| formula | symmetry | method | net moment per formula unit [μB] |
|---|---|---|---|
| tetragonal Cu3 P2 V1 | No. 132 | r²SCAN+rVV10 | 0.00 |
| monoclinic Ba2 Mn1 O3 | No. 15 | r²SCAN+U | 0.00 |
| cubic Cs1 Pt1 Rb1 | No. 216 | r2SCAN meta-GGA | 0.00 |
| Ni3CuBe2 | P4/mmm | r²SCAN+rVV10 | 0.00 |